formula; space group; method; result
InBi; Fm-3m; r²SCAN; unit cell volume (Z = 4) 245.2 Å³
HfPtCu₄; F4̄3m, no. 216; LDA; "unit cell volume 304.8 Å³; number of atoms in the cell 24"
LiLu₂O₃H; Immm, no. 71; GGA-PBEsol; "unit cell volume 134.4 Å³; number of atoms in the cell 14"
alpha-tin(II) selenide; Pnma, no. 62; rev-vdW-DF2; "unit cell volume (Z = 4) 218.0 Å³; volume per atom 27.25 Å³"
BaSeO₃ (barium selenite); P2₁/m, no. 11; GGA-PBE; "unit cell volume (10 atoms) 188.2 Å³; volume per atom 18.82 Å³"
Fe₆PtNi₂; P3̄m1, no. 164; PET-OMat-S (machine-learned potential); "unit cell volume (Z = 1) 110.1 Å³; volume per atom 12.23 Å³"
BaCu₂Al₃; P6/mmm, no. 191; PET-OMAD-S (machine-learned potential); unit cell volume (Z = 1) 112.5 Å³
BaCa2As2; P-3m1; r2SCAN+rVV10; "unit cell volume 162.5 Å³; number of atoms in the cell 5; volume per atom 32.50 Å³"
Hg2SnSiP4; I-4; r²SCAN; "unit cell volume 371.7 Å³; number of atoms in the cell 16"
In4TeSeS2; Cm; r2SCAN+D3(BJ); "unit cell volume 482.1 Å³; number of formula units Z 2"
Zn₄OTe₂S; P4̄2m, no. 111; GGA-PBEsol; "unit cell volume 167.8 Å³; number of formula units Z 1"
RbSc(CO₃)₂; C2/c, no. 15; r²SCAN; "unit cell volume (40 atoms) 533.2 Å³; volume per atom 13.33 Å³"